ScPt3(110) [Pm-3m]/Sc4C3(110) [I-43d] was studied in r²SCAN+rVV10 (remark: this method failed a lab check: work of separation), where its work of separation equals 3.85 J m⁻².
Within r²SCAN+rVV10, Cu(111) [Fm-3m]/MgTe(10-10) [P63mc] (remark: this method failed a lab check: work of separation) is found to have a work of separation of 1.13 J m⁻².